Simulation summary

trigonal Tl3Cu2SnBr9 (space group P-3m1) | r2SCAN+rVV10 | energy above hull (E_hull): 43 meV/atom | cohesive energy (E_coh): 2.86 eV/atom | total density of states (TDOS) at EF: 0.22 per eV per atom | bare linear specific-heat coefficient γb: 7.8 mJ/(mol K²) | density: 6.15 g/cm^3 | formation energy with SOC: -0.678 eV/atom
cubic V2RuGa (space group F-43m) | r²SCAN | energy above hull (E_hull): 13 meV/atom | cohesive energy (E_coh): 5.03 eV/atom | total density of states (TDOS) at EF: 0.34 per eV per atom | bare linear specific-heat coefficient γb: 3.20 mJ/(mol K²) | density: 8.26 g/cm^3
Zr2Rh5Ga (space group Pbam) | r²SCAN | energy above hull (E_hull): 0.0 meV/atom | cohesive energy (E_coh): 6.08 eV/atom | total density of states (TDOS) at EF: 0.55 per eV per atom | bare linear specific-heat coefficient γb: 10.48 mJ/(mol K²) | density: 10.43 g/cm^3
monoclinic Ca2Y3Pt2 (space group C2/m) | r²SCAN | energy above hull (E_hull): 32 meV/atom | cohesive energy (E_coh): 4.78 eV/atom | total density of states (TDOS) at EF: 0.58 per eV per atom | bare linear specific-heat coefficient γb: 9.52 mJ/(mol K²) | density: 6.18 g/cm^3 | formation energy with SOC: -0.778 eV/atom